Simulation summary

We ran BLYP on B1 KF and found that its unit cell volume (Z = 4) is 163.5 Å³.

When V2Ru2C in P63/mmc is calculated with r2SCAN, the unit cell volume is 118.4 Å³ and the number of formula units Z is 2.

We ran PBE on ScGa2AlO6 in R3 and found that its cell volume (hexagonal axes, Z = 3) is 307.3 Å³.

We ran r2SCAN on GaAl3O6 in R3 and found that its unit cell volume (hexagonal axes) is 263.1 Å³ and its number of formula units Z is 3.

We ran PBEsol on LaWO4 in C2/c and found that its cell volume V is 321.0 Å³ and its number of atoms in the cell is 24.

When tetragonal SrCuO2 is calculated with PBEsol, the cell volume V (4 atoms) is 51.71 Å³.

When HfZr3S6Se2 in P3m1 is calculated with rev-vdW-DF2, the unit cell volume (12 atoms) is 279.3 Å³.

When Ba7B16O31 in C2 is calculated with r2SCAN, the unit cell volume is 1493 Å³ and the number of atoms in the cell is 108.

When Sr4Pd3AuZn4 in Pm is calculated with r2SCAN+D3(BJ), the unit cell volume (Z = 1) is 264.5 Å³.

We ran r2SCAN+rVV10 on Rb3CmAt6 in C2 and found that its conventional cell volume (20 atoms) is 1085 Å³.

When Ag16Cd7RuSi8Te8Se24 in Cm is calculated with r2SCAN+rVV10, the unit cell volume is 3369 Å³, the number of atoms in the cell is 128 and the volume per atom is 26.32 Å³.

We ran r2SCAN on KPaO3 in Pm-3m and found that its unit cell volume is 82.70 Å³ and its number of formula units Z is 1.

We ran r2SCAN on Mg6GeO8 in Fm-3m and found that its cell volume (60 atoms) is 589.8 Å³ and its volume per atom is 9.830 Å³.

When CsScF4 in I-4m2 is calculated with PBEsol (remark: doubtful), the conventional cell volume is 243.3 Å³ and the number of atoms in the cell is 12.

When CaBi2ZrS6 in P2/c is calculated with r2SCAN, the unit cell volume is 533.0 Å³ and the number of atoms in the cell is 20.

When ZnPbSSe in P3m1 is calculated with PET-OMAD-S (machine-learned potential), the conventional cell volume is 110.5 Å³, the number of formula units Z is 1 and the volume per atom is 27.63 Å³.

We ran RPBE on hcp Nb in P63/mmc and found that its unit cell volume (2 atoms) is 37.98 Å³.

When Cs2PtH3F3 in Fmm2 is calculated with PBEsol, the unit-cell volume (36 atoms) is 678.1 Å³.

When Ba2CdTeO6 in Fm-3m is calculated with MACE-MPA-0 (machine-learned potential), the volume of the unit cell is 619.4 Å³ and the number of atoms in the cell is 40.

When GdMn2Si2 in I4/mmm is calculated with SevenNet-0 (machine-learned potential), the conventional cell volume (10 atoms) is 158.5 Å³.

We ran SevenNet-0 (machine-learned potential) on LiAuCl2 in R-3m and found that its unit cell volume (hexagonal axes, 12 atoms) is 299.4 Å³ and its volume per atom is 24.95 Å³.

We ran LDA on Rb3Br2Cl in Cmcm and found that its unit cell volume (24 atoms) is 826.0 Å³.

When NbTaN2 in Pmm2 is calculated with PET-MAD-S 1.6 (machine-learned potential), the unit cell volume is 43.37 Å³, the number of formula units Z is 1 and the volume per atom is 10.84 Å³.

We ran PBEsol on B4AsSb3 in R3m and found that its volume of the conventional unit cell (hexagonal axes) is 402.1 Å³ and its number of atoms in the cell is 24.